DFT results

Formula & Symmetry & Method & Remark & Result \\
\hline
PbZnTe2 & P3m1 & rVV10 & - & elastic constant C$_{44}$ 5.96 GPa; ν$_{VRH}$ 0.316 \\
rhombohedral Pt$_{3}$B$_{2}$ & R$\bar{3}$c & PET-OMAD-S (machine-learned potential) & - & elastic constant C$_{44}$ 124.9 GPa; ν$_{VRH}$ 0.353; longitudinal sound velocity v$_{l}$ (polycrystalline) 4.697 km s⁻¹; speed of sound (shear waves, polycrystal) 2.238 km s⁻¹; Debye temperature (elastic) 326.5 K \\
tetragonal CaCuPtGe$_{2}$ & I$\bar{4}$m2 & PET-OMAD-S (machine-learned potential) & - & elastic constant C$_{44}$ 30.96 GPa; ν$_{VRH}$ 0.365; longitudinal sound velocity v$_{l}$ (polycrystalline) 3.983 km s⁻¹; speed of sound (shear waves, polycrystal) 1.838 km s⁻¹; Debye temperature (elastic) 236.4 K \\
rhombohedral CuHfAs$_{2}$ & R$\bar{3}$m & SevenNet-l3i5 (machine-learned potential) & doubtful: it relaxed to a cell whose proportions differ from the given one's by over 8% & elastic constant C$_{44}$ 41.62 GPa; ν$_{VRH}$ 0.382; longitudinal sound velocity v$_{l}$ (polycrystalline) 3.948 km s⁻¹; speed of sound (shear waves, polycrystal) 1.724 km s⁻¹; Debye temperature (elastic) 220.1 K \\
tetragonal Os$_{4}$Al & I4/m & PET-OMat-S (machine-learned potential) & - & elastic constant C$_{44}$ 89.36 GPa; ν$_{VRH}$ 0.354; longitudinal sound velocity v$_{l}$ (polycrystalline) 4.733 km s⁻¹; speed of sound (shear waves, polycrystal) 2.252 km s⁻¹; Debye temperature (elastic) 310.2 K \\
GeSe2 & I-42d & PBEsol & - & elastic constant C$_{44}$ 21.71 GPa; ν$_{VRH}$ 0.247; longitudinal sound velocity v$_{l}$ (polycrystalline) 2.652 km s⁻¹; speed of sound (shear waves, polycrystal) 1.537 km s⁻¹; Debye temperature (elastic) 170.0 K \\
tetragonal ordered MgS$_{0.5}$Se$_{0.5}$ & I$\bar{4}$2d & PET-OMat-S (machine-learned potential) & - & elastic constant C$_{44}$ 24.36 GPa; ν$_{VRH}$ 0.347; longitudinal sound velocity v$_{l}$ (polycrystalline) 5.196 km s⁻¹; speed of sound (shear waves, polycrystal) 2.512 km s⁻¹; Debye temperature (elastic) 287.7 K \\
rhombohedral TaNb$_{2}$N$_{3}$ & R32 & HSE06 & - & elastic constant C$_{44}$ 252.6 GPa; ν$_{VRH}$ 0.209; longitudinal sound velocity v$_{l}$ (polycrystalline) 8.145 km s⁻¹; speed of sound (shear waves, polycrystal) 4.938 km s⁻¹; Debye temperature (elastic) 738.1 K \\
rhombohedral Cs$_{2}$K$_{2}$BeAs$_{2}$ & R$\bar{3}$m & PET-MAD-S 1.6 (machine-learned potential) & - & elastic constant C$_{44}$ 2.57 GPa; ν$_{VRH}$ 0.350 \\
tetragonal SrInAlTe$_{4}$ & P4/nbm & PET-OMat-S (machine-learned potential) & - & elastic constant C$_{44}$ 11.09 GPa; ν$_{VRH}$ 0.266; longitudinal sound velocity v$_{l}$ (polycrystalline) 2.744 km s⁻¹; speed of sound (shear waves, polycrystal) 1.550 km s⁻¹; Debye temperature (elastic) 155.0 K \\
tetragonal Fe$_{2}$CoPd & P4/mmm & SevenNet-l3i5 (machine-learned potential) & - & elastic constant C$_{44}$ 90.79 GPa; ν$_{VRH}$ 0.321 \\
tetragonal PtLi$_{2}$In & P4/mmm & MACE-MPA-0 (machine-learned potential) & - & elastic constant C$_{44}$ 37.93 GPa; ν$_{VRH}$ 0.290; longitudinal sound velocity v$_{l}$ (polycrystalline) 3.477 km s⁻¹; speed of sound (shear waves, polycrystal) 1.892 km s⁻¹; Debye temperature (elastic) 248.7 K \\
tetragonal Ti$_{2}$MnRh$_{2}$AuGa$_{2}$ & P$\bar{4}$m2 & PET-OMat-S (machine-learned potential) & - & elastic constant C$_{44}$ 89.92 GPa; ν$_{VRH}$ 0.363; longitudinal sound velocity v$_{l}$ (polycrystalline) 4.916 km s⁻¹; speed of sound (shear waves, polycrystal) 2.280 km s⁻¹; Debye temperature (elastic) 313.5 K \\
tetragonal ScIn$_{2}$Al & P4/mmm & PET-OMAD-S (machine-learned potential) & - & elastic constant C$_{44}$ 37.04 GPa; ν$_{VRH}$ 0.281; longitudinal sound velocity v$_{l}$ (polycrystalline) 4.337 km s⁻¹; speed of sound (shear waves, polycrystal) 2.393 km s⁻¹; Debye temperature (elastic) 291.2 K \\
trigonal TlMnSbI$_{6}$ & P312 & SevenNet-0 (machine-learned potential) & - & elastic constant C$_{44}$ 4.27 GPa; ν$_{VRH}$ 0.354; longitudinal sound velocity v$_{l}$ (polycrystalline) 1.928 km s⁻¹; speed of sound (shear waves, polycrystal) 0.915 km s⁻¹; Debye temperature (elastic) 86.76 K \\
hexagonal SrNi$_{2}$In$_{3}$ & P6/mmm & PET-OMat-S (machine-learned potential) & - & elastic constant C$_{44}$ 44.75 GPa; ν$_{VRH}$ 0.333; longitudinal sound velocity v$_{l}$ (polycrystalline) 3.761 km s⁻¹; speed of sound (shear waves, polycrystal) 1.882 km s⁻¹; Debye temperature (elastic) 225.6 K \\